Simulation summary

Zn6SSe3Te2 [P3m1] by PET-OMat-S+D3(BJ) (machine-learned potential) -> unit-cell volume (12 atoms) 287.3 Å³
Mg4GeSiO8 [P3m1] by DFT (r2SCAN) -> unit-cell volume (14 atoms) 149.1 Å³
Cu4OsN4 [P-43m] by PET-OMat-S (machine-learned potential) -> unit cell volume (Z = 1) 103.3 Å³
TaV2N3 [P-6m2] by DFT (PBEsol) -> cell volume (6 atoms) 55.08 Å³
Sn3Zn2CdS3Se3 [Cm] by hybrid DFT (HSE06) -> volume of the conventional unit cell (24 atoms) 659.6 Å³, volume per atom 27.48 Å³
MgCdZn3O5 [Imm2] by hybrid DFT (HSE06) -> cell volume V 253.7 Å³, number of formula units Z 2
barium antimonate [Pbam] by AM05 -> cell volume 247.4 Å³, number of atoms in the cell 18
NaMnTiI7 [P63mc] by DFT (PBE) -> volume of the conventional unit cell 1167 Å³, number of formula units Z 2
Ga2Al4P5As [Cm] by DFT (r2SCAN) -> volume of the unit cell (Z = 2) 498.9 Å³
Nb6Mn6BeSi3As2 [P21/m] by DFT (r2SCAN) -> unit cell volume (Z = 2) 509.8 Å³
Pd3CuIn2 [P4/mmm] by DFT (r2SCAN) -> unit cell volume (6 atoms) 95.94 Å³
CsNaMgSe2 [P-4m2] by DFT-LDA -> unit cell volume 152.7 Å³, number of atoms in the cell 5, volume per atom 30.53 Å³
cubic perovskite strontium stannate by DFT (PBE) -> volume of the unit cell 69.34 Å³, number of formula units Z 1
Mo3Ni2 [C2/m] by DFT (r2SCAN) -> unit-cell volume (10 atoms) 134.6 Å³, volume per atom 13.46 Å³
FrPbF3 [R3m] by r2SCAN+rVV10 -> volume of the unit cell (hexagonal axes) 333.3 Å³, number of atoms in the cell 15
MnAlF7 [Imma] by DFT (r2SCAN) -> cell volume 445.3 Å³, number of atoms in the cell 36
Cs3BaInSn3 [C2/c] by DFT (r2SCAN) -> volume of the unit cell (64 atoms) 2800 Å³
rock-salt uranium nitride by HISS (remark: doubtful) -> unit-cell volume (Z = 4) 130.3 Å³, volume per atom 16.29 Å³
ordered Sn0.25Si0.75O2 [C2] by rigid-ion Morse (force field) -> volume of the conventional unit cell 354.5 Å³, number of atoms in the cell 24
GeSi2C2Sn [Cm] by DFT (PBEsol) -> volume of the conventional unit cell 362.8 Å³, number of formula units Z 4
C15H13N3OS2 [P-1] by r2SCAN+rVV10 -> cell volume (Z = 2) 712.6 Å³, volume per atom 10.48 Å³
Li2MnSnSe4 [I-4] by SevenNet-l3i5 (machine-learned potential) -> volume of the conventional unit cell 418.8 Å³, number of atoms in the cell 16, volume per atom 26.17 Å³
Ta4C3 [P63/mmc] by DFT (r2SCAN) -> cell volume V (Z = 2) 173.9 Å³
IrSbAs [P21/c] by DFT (r2SCAN) -> volume of the unit cell 238.9 Å³, number of atoms in the cell 12, volume per atom 19.91 Å³